Calculated properties

formula	space group	functional	remark	result
monoclinic ScS2	C2/m	r²SCAN+D3(BJ)	-	cell volume (12 atoms) 232.0 Å³; volume per atom 19.34 Å³
Ti2Te2P	R-3m	r²SCAN+D3(BJ)	-	unit cell volume (hexagonal axes, 15 atoms) 327.4 Å³
hexagonal Ni7Si4	P-6m2	WC	-	unit cell volume 124.2 Å³; number of formula units Z 1
orthorhombic Ni4PdLa	Cmmm	HSE	doubtful	volume of the unit cell (Z = 2) 189.1 Å³
monoclinic PmPb3NaO5	P2_1/m	r²SCAN	-	unit cell volume (Z = 8) 1527 Å³; volume per atom 19.09 Å³
monoclinic Sn2ZnBaS6	C2/c	r²SCAN+rVV10	-	unit cell volume 1027 Å³; number of atoms in the cell 40
MgYCu4	F-43m	r²SCAN-L	-	cell volume V 373.1 Å³; number of atoms in the cell 24
In2PAs	Ima2	GGA-PBEsol	-	volume of the conventional unit cell (32 atoms) 857.0 Å³
trigonal RhZnF6	P3	GGA-PBEsol	-	unit cell volume 295.3 Å³; number of formula units Z 3
Ru3Al5	P4mm	r²SCAN+SOC	-	unit cell volume 117.2 Å³; number of atoms in the cell 8
monoclinic BeAg24Ca7F48	Cm	r²SCAN	-	volume of the conventional unit cell 2446 Å³; number of atoms in the cell 160; volume per atom 15.29 Å³
tetragonal ZnLaSbO	P4/nmm	GGA-PBE	-	volume of the conventional unit cell (8 atoms) 174.0 Å³; volume per atom 21.76 Å³
trigonal SiGe	P3m1	LDA	-	unit cell volume 124.4 Å³; number of formula units Z 3
tetragonal PdFe	I4_1/amd	r²SCAN	-	unit-cell volume (Z = 4) 110.1 Å³; volume per atom 13.76 Å³
strontiofluorite (SrF2)	-	GGA-PBE	-	volume of the conventional unit cell (Z = 4) 201.5 Å³
RbSr2O6I	R-3	SevenNet-l3i5 (machine-learned potential)	-	unit cell volume (hexagonal axes) 517.5 Å³; number of formula units Z 3